{"compound": "CaSc2Se3", "space_group": "P-3m1", "method": "DFT (r2SCAN)", "rigidity modulus [GPa]": 42, "E [GPa]": 105}
{"compound": "Co3IrPd2", "space_group": "Amm2", "method": "DFT (r2SCAN)", "rigidity modulus [GPa]": 74, "E [GPa]": 199}
{"compound": "BaGaF5", "space_group": "P212121", "method": "DFT (r2SCAN)", "rigidity modulus [GPa]": 26.1, "E [GPa]": 66.0, "Poisson coefficient": 0.26, "crystallographic density Dx [g/cm^3]": 5.14, "bulk modulus under hydrostatic loading [GPa]": 43.5, "universal anisotropy index A^U": 1.2}
{"compound": "Y2RhIrSi4", "space_group": "Amm2", "method": "DFT (r2SCAN)", "rigidity modulus [GPa]": 43.4, "E [GPa]": 118, "Poisson coefficient": 0.36, "crystallographic density Dx [g/cm^3]": 6.83, "bulk modulus under hydrostatic loading [GPa]": 135, "universal anisotropy index A^U": 0.34}
{"compound": "VRhP", "space_group": "Pnma", "method": "DFT (r2SCAN)", "rigidity modulus [GPa]": 110, "E [GPa]": 280, "Poisson coefficient": 0.27, "crystallographic density Dx [g/cm^3]": 7.71, "bulk modulus under hydrostatic loading [GPa]": 200, "universal anisotropy index A^U": 0.10}
{"compound": "ScHf4In5", "space_group": "P4/mmm", "method": "DFT (r2SCAN)", "rigidity modulus [GPa]": 57.2, "E [GPa]": 144, "Poisson coefficient": 0.26, "crystallographic density Dx [g/cm^3]": 10.3, "bulk modulus under hydrostatic loading [GPa]": 98.9, "universal anisotropy index A^U": 0.46}
{"compound": "Ni3Cu2Zn4", "space_group": "C2/m", "method": "DFT (r2SCAN)", "rigidity modulus [GPa]": 51.3, "E [GPa]": 139, "Poisson coefficient": 0.35, "crystallographic density Dx [g/cm^3]": 8.84, "bulk modulus under hydrostatic loading [GPa]": 159, "universal anisotropy index A^U": 4.8}
{"compound": "Cu3Ti2Ta2O12", "space_group": "C2/m", "method": "DFT (r2SCAN)", "rigidity modulus [GPa]": 115, "E [GPa]": 296, "Poisson coefficient": 0.29, "crystallographic density Dx [g/cm^3]": 6.79, "bulk modulus under hydrostatic loading [GPa]": 233, "universal anisotropy index A^U": 0.42}
{"compound": "Ca2Sn3O8", "space_group": "C2/m", "method": "DFT (r2SCAN)", "rigidity modulus [GPa]": 51, "E [GPa]": 135}
{"compound": "La12Ni6Hg", "space_group": "Im-3", "method": "r²SCAN+rVV10", "rigidity modulus [GPa]": 14, "E [GPa]": 37}
{"compound": "La4RuIn12", "space_group": "Im-3m", "method": "DFT (r2SCAN)", "rigidity modulus [GPa]": 34.5, "E [GPa]": 87.8, "Poisson coefficient": 0.27, "crystallographic density Dx [g/cm^3]": 7.69, "bulk modulus under hydrostatic loading [GPa]": 64.2, "universal anisotropy index A^U": 0.00}
{"compound": "YCo2Si2", "space_group": "I4/mmm", "method": "DFT (r2SCAN)", "rigidity modulus [GPa]": 109, "E [GPa]": 266}
{"compound": "Sc5As4Te", "space_group": "Immm", "method": "DFT (r2SCAN)", "rigidity modulus [GPa]": 59, "E [GPa]": 143}
{"compound": "K4MgCl6", "space_group": "R-3c", "method": "DFT (r2SCAN)", "rigidity modulus [GPa]": 12, "E [GPa]": 29}
{"compound": "NdRhGe", "space_group": "Pnma", "method": "DFT (r2SCAN)", "rigidity modulus [GPa]": 37.7, "E [GPa]": 101, "Poisson coefficient": 0.34, "crystallographic density Dx [g/cm^3]": 8.91, "bulk modulus under hydrostatic loading [GPa]": 98.6, "universal anisotropy index A^U": 3.4}
{"compound": "C11H12Cl2", "space_group": "P-1", "method": "r²SCAN+rVV10", "rigidity modulus [GPa]": 6.0, "E [GPa]": 15.2, "Poisson coefficient": 0.27, "crystallographic density Dx [g/cm^3]": 1.46, "bulk modulus under hydrostatic loading [GPa]": 10.7, "universal anisotropy index A^U": 0.84}